{"formula": "AsPO4", "sg": "#62", "case": "scheme: MBD-FI, parts: layers", "xc": "HSE06 without dispersion (on r2SCAN+D4's structures)", "exfoliation energy per unit area from dispersion-uncorrected HSE06 [meV/Å^2]": 28.4}